Computed values

- TaRhCuGa in F-43m, (110) surface, 4.3 Å film: PBEsol+DMFT largest lasting moment of a d shell in the paramagnet 0.073 μB, largest instantaneous moment of a d shell 1.239 μB, mass enhancement of the quasiparticles 1.033
- tetragonal intermetallic Ta2Pd in P4/nmm: PBEsol+DMFT largest lasting moment of a d shell in the paramagnet 0.000 μB, largest instantaneous moment of a d shell 0.806 μB, mass enhancement of the quasiparticles 1.005
- trigonal zinc lanthanum nickel arsenide (ZnLaNi2As2) in P-3m1, with the lattice vectors of MgLaNi2As2: PBEsol+DMFT largest lasting moment of a d shell in the paramagnet 0.077 μB, largest instantaneous moment of a d shell 0.954 μB, mass enhancement of the quasiparticles 1.248
- tetragonal intermetallic Hf2Ni2Sn in P4_2/mnm, (100) slab, thickness t = 3.5 Å: PBEsol+DMFT largest lasting moment of a d shell in the paramagnet 0.071 μB, largest instantaneous moment of a d shell 1.041 μB, mass enhancement of the quasiparticles 1.100
- tetragonal intermetallic TiTaNiGa5 in P4/mmm: PBEsol+DMFT largest lasting moment of a d shell in the paramagnet 0.290 μB, largest instantaneous moment of a d shell 1.660 μB, mass enhancement of the quasiparticles 1.422
- Sc2NbSiO7 in Cm, on the lattice of Sc2NbVO7: PBEsol+DMFT largest lasting moment of a d shell in the paramagnet 0.763 μB, largest instantaneous moment of a d shell 1.488 μB
- tetragonal intermetallic Ti6MoWCo4 in I4/mmm: PBEsol+DMFT largest lasting moment of a d shell in the paramagnet 0.275 μB, largest instantaneous moment of a d shell 1.741 μB, mass enhancement of the quasiparticles 1.300
- TaCo2Al in Fm-3m: PBEsol+DMFT largest lasting moment of a d shell in the paramagnet 0.490 μB, largest instantaneous moment of a d shell 1.456 μB, mass enhancement of the quasiparticles 1.885
- cubic intermetallic Fe15Pd in Pm-3m: PBEsol+DMFT largest lasting moment of a d shell in the paramagnet 2.087 μB, largest instantaneous moment of a d shell 2.512 μB
- tetragonal manganese copper nickel telluride (MnCu2NiTe4) in P-42m: PBEsol+DMFT largest lasting moment of a d shell in the paramagnet 3.399 μB, largest instantaneous moment of a d shell 3.620 μB
- orthorhombic intermetallic NiPd4In in Cmmm, P = 1.5 GPa: PBEsol+DMFT largest lasting moment of a d shell in the paramagnet 0.751 μB, largest instantaneous moment of a d shell 1.052 μB
- tetragonal manganese nickel tin nitride (MnNi5Sn2N2) in I4/mmm: PBEsol+DMFT largest lasting moment of a d shell in the paramagnet 2.846 μB, largest instantaneous moment of a d shell 3.146 μB